We ran r2SCAN on NaLuRuH6 (sodium lutetium ruthenium hydride) (F-43m, no. 216) and found that its CBM effective mass is 0.67 mₑ.

We ran PBEsol on CdPb3Se4 (cadmium lead selenide) (I-42m, no. 121) (remark: doubtful) and found that its CBM effective mass is 0.51 mₑ.

When Na3AsF6 (P21/c, no. 14) is calculated with r2SCAN, the CBM effective mass is 1.80 mₑ.

We ran r2SCAN on RbNbV2O8 (rubidium niobium vanadium oxide) (Pnma, no. 62) and found that its CBM effective mass is 2.60 mₑ.

We ran r2SCAN+rVV10 on RbSrInBr6 (P-31c) and found that its CBM effective mass is 0.92 mₑ.

When LiAuCm4O8 (Cmmm) is calculated with r2SCAN, the CBM effective mass is 1.40 mₑ.

We ran LDA on CaInGaTe4 (I-4) and found that its CBM effective mass is 0.22 mₑ.

When La2MnSnO6 (lanthanum manganese tin oxide) (R-3, no. 148) is calculated with r2SCAN+U, the CBM effective mass is 0.70 mₑ.

We ran rVV10 on BiYS2Se (P2/m, no. 10) and found that its CBM effective mass is 0.32 mₑ.

We ran r2SCAN on K3SrCO7P (P21/m, no. 11) and found that its CBM effective mass is 0.64 mₑ.

When MgAl2PbO6 (magnesium aluminum lead oxide) (R3, no. 146) is calculated with mBJ, the CBM effective mass is 0.47 mₑ.

We ran PBEsol on Hg3PbSSe3 (P3m1, no. 156) and found that its CBM effective mass is 0.08 mₑ.

We ran SCAN on Sn2TeS6 (P-31m) and found that its CBM effective mass is 0.59 mₑ.

When HgZn2Te3 (mercury zinc telluride) (Cc, no. 9) is calculated with PBEsol, the CBM effective mass is 0.04 mₑ.

We ran r2SCAN on O3-RhNaO2 and found that its CBM effective mass is 0.97 mₑ.

We ran r2SCAN on InMg2SbN4 (Pmn21, no. 31) and found that its CBM effective mass is 0.18 mₑ.

We ran r2SCAN on brannerite-type V2ZnO6 (C2/m, no. 12) and found that its CBM effective mass is 3.80 mₑ.

When InCmS3 (Pmc21, no. 26) is calculated with r2SCAN, the CBM effective mass is 0.78 mₑ.

We ran r2SCAN on CoCN2 (P63/mmc, no. 194) and found that its CBM effective mass is 3.80 mₑ.

We ran r2SCAN+rVV10 on As2O3 (C2, no. 5) and found that its CBM effective mass is 1.20 mₑ.

We ran r2SCAN on CsCu2F5 (cesium copper fluoride) (P21/c, no. 14) and found that its CBM effective mass is 14.00 mₑ.

We ran r2SCAN on Y2Pt2S7 (yttrium platinum sulfide) (Fd-3m, no. 227) and found that its CBM effective mass is 0.46 mₑ.

When CdPb3SeTe3 (Amm2, no. 38) is calculated with HISS, the CBM effective mass is 0.19 mₑ.

When tetragonal Tb2Ge2O7 is calculated with r2SCAN, the CBM effective mass is 0.46 mₑ.